Computed values

Formula	Space group	System	Theory	Remark	Result
monoclinic Co₄Si₁₄Yb₅	P2₁/c	-	r2SCAN	-	PDOS(E_F) of ytterbium 5d orbitals per eV per atom of Yb 0.27; PDOS(E_F) of ytterbium 4f orbitals per eV per atom of Yb 2.23; PDOS(E_F) of cobalt 3d orbitals per eV per atom of Co 0.48; PDOS(E_F) of silicon 3p orbitals per eV per atom of Si 0.14
tetragonal AuHf₂Ni₂	P4/mbm	-	PBEsol+DMFT	-	largest lasting magnetic moment of any d shell in the paramagnetic regime 0.027 Bohr magnetons; largest instantaneous d-shell moment m_inst 1.028 Bohr magnetons; m*/m_band 1.072
hexagonal CGe₃Y₅(112̄2) slab	P6₃/mcm	-	r2SCAN	-	surface formation energy 1.16 J m-2
trigonal Bi₂S₆Sr₅Te₂	P3̄m1	calculated at 300 K	r²SCAN+rVV10	-	lattice thermal conductivity κ_L in the a direction 3.4 W m-1 K-1; lattice thermal conductivity along the b axis 3.4 W m-1 K-1; c-axis lattice thermal conductivity 0.81 W m-1 K-1
rhombohedral CuGaPd₂Sc₄	R3̄m	-	r2SCAN	-	second-order elastic constant C11 165 GPa; second-order elastic constant C12 81.8 GPa; second-order elastic constant C13 70.3 GPa; second-order elastic constant C33 173 GPa; second-order elastic constant C44 39.6 GPa; second-order elastic constant C14 -9.3 GPa
amorphous Si0.8P0.2O2.1 on monolayer MoSe2	-	-	dielectric-dependent PBE0	a learned potential made the glass; this method failed its lab check	calculated electronic band gap of the insulating layer 9.227 eV
tetragonal BeHg₃S₄	I4̄2m	-	r²SCAN + spin-orbit coupling	The undoped crystal's own electrons and holes change the coefficient by 10 μV/K or more up to 10¹⁸ per cm³ at 900 K, and the second set's often at heavier doping and lower temperature too. Those values hang on the gap, and on giving electrons and holes the same relaxation time. r2SCAN usually makes a gap too narrow. HSE06 gives these bands a gap of 1.38 eV	intrinsic σ/τ at 600 K 0.0026 ×10¹⁸ per Ω m s; intrinsic σ/τ at 900 K 0.064 ×10¹⁸ per Ω m s
triclinic CuFeO₇P₂	P1	-	r²SCAN+U	-	separation of the two highest valence bands in the VBM spin channel 1.05 eV